PBEsol predicts that SrLiSn (P63/mmc) has a unit cell volume of 328.8 Å³, a number of formula units Z of 4 and a volume per atom of 27.40 Å³.

vdW-DF2 gives triclinic In3Hg2Li3Se3S5 (P1, #1) a unit cell volume of 430.8 Å³, a number of atoms in the cell of 16 and a volume per atom of 26.93 Å³.

HSEsol gives monoclinic Ga2CuLiSe2S2 (C2, #5) a unit cell volume of 324.5 Å³ and a number of formula units Z of 2.

r²SCAN gives triclinic LiGdW2O8 (lithium gadolinium tungsten oxide) (P-1, #2) a unit cell volume (Z = 2) of 301.4 Å³.

SevenNet-l3i5 (machine-learned potential) gives ilmenite-type TiMgO3 a unit cell volume (hexagonal axes) of 316.4 Å³ and a number of atoms in the cell of 30.

r²SCAN predicts that BeSeO4 (I-4) has a unit cell volume of 154.4 Å³ and a number of atoms in the cell of 12.

rev-vdW-DF2 gives monoclinic NbSe2 (niobium selenide) (C2/m, #12) a unit cell volume (Z = 2) of 129.2 Å³.

SevenNet-l3i5 (machine-learned potential) gives β-Si3N4 (P63/m, #176) a unit cell volume (14 atoms) of 148.6 Å³.

r2SCAN+rVV10 gives monoclinic Sr3As10P4 (P21/c, #14) a unit cell volume of 862.6 Å³ and a number of formula units Z of 2.

r²SCAN predicts that LiPdBe4 (F-43m) has a unit cell volume (Z = 4) of 229.7 Å³.

PBEsol gives W3MoO12 (P4mm) a unit cell volume (16 atoms) of 222.5 Å³.

r²SCAN gives PbMgBiH (P4/nmm) a unit cell volume of 186.9 Å³ and a number of atoms in the cell of 8.